orthorhombic Sr2CaRh [Cmcm] | r2SCAN+rVV10 | imaginary dielectric function ε2 (interband only) at 3 eV 6.1 | imaginary dielectric function ε2 (interband only) at 5 eV 2.4
hexagonal Ca3Sn [P63/mmc], neutral calcium on the tin site, 24-atom cell, Sn-rich | GGA-PBEsol | formation energy E_f 4.39 eV
tetragonal SrCa2YPt [P4/mmm] | r²SCAN | absorption cross section per unit volume of a small sphere in water from 400 to 700 nm 41 μm²/μm³ | absorption cross section per unit volume of a small sphere in water from 700 to 1350 nm 7.4 μm²/μm³
tetragonal Ba16Hf3Ti12SnO48 [I4mm] | HSE06 | cell volume per atom 13.2 A^3/atom
monoclinic Zn3SnF8 [Cm] | r²SCAN | cell volume per atom 15.5 A^3/atom
Y2Ir3PdSi4 [P-4m2] | r²SCAN | hyperbolic window width 0.00 eV | ⟨ε2^inter⟩ (800–2500 nm) 42
orthorhombic La3Bi2Te [Immm] | r2SCAN+rVV10 | Fermi-level DOS projected onto La 5d orbitals (per eV per La atom) 0.53 | Fermi-level DOS projected onto La 4f orbitals (per eV per La atom) 0.096 | Fermi-level DOS projected onto Bi 6s orbitals (per eV per Bi atom) 0.002 | Fermi-level DOS projected onto Bi 6p orbitals (per eV per Bi atom) 0.084 | Fermi-level DOS projected onto Te 5s orbitals (per eV per Te atom) 0.002 | Fermi-level DOS projected onto Te 5p orbitals (per eV per Te atom) 0.044
monoclinic Y2ScZrAs4 [P2/m] | r²SCAN | product of resistivity and electron mean free path along the least favourable axis 25.3 ×10⁻¹⁶ Ω m²
orthorhombic BaInAsO [Pmc21] | r2SCAN+SOC (remark: The undoped crystal's own electrons and holes change the coefficient by 10 μV/K or more up to 10¹⁸ per cm³ at 600 K and up to 10¹⁹ at 900 K, and the second set's often at heavier doping and lower temperature too. Those values hang on the gap, and on giving electrons and holes the same relaxation time. r2SCAN usually makes a gap too narrow. HSE06 gives these bands a gap of 1.08 eV) | Sa (undoped, 600 K) -591 uV/K | Sa (undoped, 900 K) -441 uV/K | Seebeck coefficient along b at zero doping and T = 600 K -575 uV/K | Seebeck coefficient along b at zero doping and T = 900 K -437 uV/K | intrinsic Scc(600 K) 481 uV/K | intrinsic Scc(900 K) 384 uV/K
ZrTi5Pd6 [Cmmm] | r²SCAN | Fermi-level DOS projected onto Zr 4d orbitals (per eV per Zr atom) 0.89 | Fermi-level DOS projected onto Ti 3d orbitals (per eV per Ti atom) 1.29 | Fermi-level DOS projected onto Pd 4d orbitals (per eV per Pd atom) 0.28
Mg2Cd3Se5 [I-4m2] | r2SCAN and r2SCAN+rVV10 (remark: signs depend on the cell's orientation) | electrooptic constant r51 2.67 pm/V | electrooptic constant r13 2.48 pm/V
Re (0001) coating on Hf-terminated orthorhombic perovskite-structured SrHfO3 (101) | r2SCAN+rVV10 | film–substrate separation 1.97 Å